When SnZnCa (P63/mmc) is calculated with r2SCAN+rVV10, the net magnetic moment is 0.00 μB per formula unit.
We ran r2SCAN+rVV10 on Bi2O2Se (I4/mmm) and found that its total spin moment per formula unit is 0.00 μB.
When CuYCaO3 (P21/m) is calculated with r2SCAN meta-GGA, the net magnetic moment is 0.00 μB per formula unit.
When Fe7Mo6 (R-3m) is calculated with DFT (PBEsol) (remark: doubtful; other calculations of this phase find no net moment), the net magnetic moment per f.u. is 3.20 Bohr magnetons.